DFT results

Within optB86b-vdW, CdAl7 [P4/mmm] is found to have a unit cell volume (Z = 1) of 138.5 Å³ and a volume per atom of 17.32 Å³.
LiBiTe2 [R-3m] was studied in PET-OMAD-S (machine-learned potential), where its unit cell volume (hexagonal axes, 12 atoms) equals 340.7 Å³.
Within DFT (PBEsol), MgPt2ZnSn2 [P-4m2] is found to have a conventional cell volume of 119.7 Å³ and a number of formula units Z of 1.
Within AM05, Sc2O2Se [P-3m1] is found to have a unit cell volume (Z = 1) of 70.52 Å³.
ScMnGe [P4/nmm] was studied in r2SCAN meta-GGA, where its unit-cell volume (6 atoms) equals 107.1 Å³.
Within r2SCAN+U, Y2Fe2O7 [Fd-3m] is found to have a volume of the unit cell (88 atoms) of 1006 Å³.
Within PET-OMat-S (machine-learned potential), RuCo2Al [Fm-3m] is found to have a conventional cell volume (Z = 4) of 199.3 Å³.
Within r2SCANh, Cu2Al2Se3S [C2] is found to have a volume of the conventional unit cell of 331.8 Å³ and a number of formula units Z of 2.
Within DFT (PBEsol), In2Ga2PSb3 [P3m1] is found to have a volume of the conventional unit cell of 234.7 Å³ and a number of formula units Z of 1.
Within DFT (PBE), NbSiC2 [R3m] is found to have a unit cell volume (hexagonal axes) of 148.8 Å³, a number of formula units Z of 3 and a volume per atom of 12.40 Å³.
Ca2Mg7Al3P9 [P6_3] was studied in r2SCAN meta-GGA, where its unit cell volume equals 886.6 Å³ and its number of atoms in the cell equals 42.
Hg3PbS3Te [Pmn2_1] was studied in HSE06 hybrid DFT, where its unit cell volume (Z = 2) equals 469.0 Å³.
Within DFT (PBE), CSi5 [C2/m] is found to have a unit cell volume of 413.6 Å³ and a number of formula units Z of 4.
Sc2TiTa2Si4 [Pnma] was studied in r2SCAN meta-GGA, where its unit-cell volume equals 594.7 Å³, its number of atoms in the cell equals 36 and its volume per atom equals 16.52 Å³.
CsCl-type plutonium monoselenide was studied in mBEEF, where its unit cell volume equals 45.12 Å³, its number of atoms in the cell equals 2 and its volume per atom equals 22.56 Å³.
Within DFT (PBEsol), GaAl11 [Amm2] is found to have a unit cell volume (24 atoms) of 393.6 Å³ and a volume per atom of 16.40 Å³.